| compound | space group | system | method | remark | specific surface energy [J m⁻²] |
|---|---|---|---|---|---|
| Sc5HfN4 | C2/m | (100) surface, ending in Sc2N over ScHfN2 | DFT-r2SCAN | - | 1.21 |
| Ag3Ge5As4P2 | I-42m, tetragonal | (100) face | DFT-r2SCAN | - | 0.93 |
| calcite LuBO3 | R-3c, rhombohedral | (01-12) face | DFT-r2SCAN | - | 1.15 |
| ZnRhNbMg | F-43m, cubic | (331) face | DFT-r2SCAN | may be polar | 1.92 |
| NiPdPtMo | P4mm, tetragonal | (110) face, t_film = 3.8 Å | PET-OMat-S (machine-learned potential) | - | 2.07 |
| Ir2Ba3O9 | R3m, rhombohedral | (10-11) face | DFT-r2SCAN | may be polar | 0.68 |
| ZnGaSbTe | R3m | (10-14) surface | r²SCAN+rVV10 | - | 0.73 |
| Pt3Ge | I4/mcm | (101) surface, ending in Pt over PtGe | DFT-r2SCAN | - | 1.33 |
| V2AlLiS6 | C2, monoclinic | (310) face | r²SCAN+rVV10 | may be polar | 0.22 |
| ordered GaAs0.25P0.75 | Amm2, orthorhombic | (100) face | r²SCAN+rVV10 | - | 0.99 |
| CaScTa2O3N3 | R3 | (01-12) surface | DFT-r2SCAN | - | 1.59 |
| Al14Mg13 | Im-3m, cubic | (310) face, Al-terminated, with 2 Al (out of MgAl3), Mg, Mg2Al2, MgAl (out of MgAl3) and 2 Mg beneath | DFT-r2SCAN | - | 0.86 |
| AgBaSF | P4/nmm, tetragonal | (112) face | DFT-r2SCAN | - | 0.61 |
| TbAg8K5F32 | P422, tetragonal | (211) face | DFT-r2SCAN | perhaps lowered by a distortion | 0.33 |
| Zn3Ir2Ca3 | Cmcm, orthorhombic | (001) face, t_film = 14.8 Å | r²SCAN+SOC | doubtful: it includes the strain energy of another functional's geometry | 0.88 |
| Ga3Sc9O2 | P-3m1, trigonal | (10-10) face, terminated by a half-occupied layer of Sc, with ScGaO, 2 Sc and ScGa beneath | DFT-r2SCAN | - | 1.39 |
| BiInO3 | Pna21 | (310) surface | DFT-r2SCAN | - | 0.85 |
| stannite Cu2HgSiTe4 | I-42m | (001) surface | DFT-r2SCAN | - | 0.32 |
| Ba4La2Cu4Ta2O17 | P4/mmm | (111) surface | DFT-r2SCAN | - | 1.15 |
| RhHf5Sb2 | I4/mcm, tetragonal | (101) face, t_film = 9.8 Å | DFT-HSE06 | doubtful: it includes the strain energy of another functional's geometry | 1.58 |
| Zn2Dy | Imma, orthorhombic | (001) face, terminated by 2 Zn, with Dy beneath | DFT-r2SCAN | - | 1.49 |
| BeCaGe | P-6m2, hexagonal | (10-11) face | DFT-r2SCAN | - | 1.09 |
| TiAgNS | Pmn21, orthorhombic | (010) face | DFT-r2SCAN | - | 0.38 |
| glaserite-type V2YRb3O8 | - | (0001) face | DFT-r2SCAN | - | 0.35 |